Simulation summary

ZrPd2Ag [Pmmn]
functional: DFT-r2SCAN
elastic stiffness C11: 258 GPa
elastic stiffness C12: 97.0 GPa
elastic stiffness C13: 120 GPa
elastic stiffness C22: 256 GPa
elastic stiffness C23: 116 GPa
elastic stiffness C33: 259 GPa

Ga3CuSc2 [#156]
functional: DFT-r2SCAN
elastic stiffness C11: 196 GPa
elastic stiffness C12: 69.5 GPa
elastic stiffness C13: 44.9 GPa
elastic stiffness C33: 151 GPa
elastic stiffness C44: 80.2 GPa
elastic stiffness C14: 2.5 GPa

orthorhombic strontium dihydride
functional: DFT-r2SCAN
elastic stiffness C11: 70.1 GPa
elastic stiffness C12: 17.1 GPa
elastic stiffness C13: 19.6 GPa
elastic stiffness C22: 78.4 GPa
elastic stiffness C23: 27.1 GPa
elastic stiffness C33: 80.2 GPa

Pt4Mo5 [#139]
functional: DFT-r2SCAN
elastic stiffness C11: 441 GPa
elastic stiffness C12: 136 GPa
elastic stiffness C13: 244 GPa
elastic stiffness C33: 374 GPa
elastic stiffness C44: 172 GPa
elastic stiffness C66: 63.9 GPa